Calculated properties

According to r2SCAN+rVV10 with HSE06 band edges, the K2HgO2(001)/PdF4(010) heterojunction has a valence offset (film less substrate) of 1.12 eV and a conduction offset (film less substrate) of 1.45 eV.

At the r2SCAN+rVV10 with HSE06 band edges level, the BaB2Se6(001)/Pb2O3(100) heterojunction shows a valence offset (film less substrate) of 0.04 eV and a conduction offset (film less substrate) of 0.64 eV.

According to r2SCAN+rVV10 with HSE06 band edges, the AlAs(110)/BaCu4S3(011) heterojunction has a valence offset (film less substrate) of -0.508 eV and a conduction offset (film less substrate) of 0.605 eV.

According to r2SCAN+rVV10 with HSE06 band edges, the PbS(100)/InI(010) heterojunction has a valence offset (film less substrate) of 0.08 eV.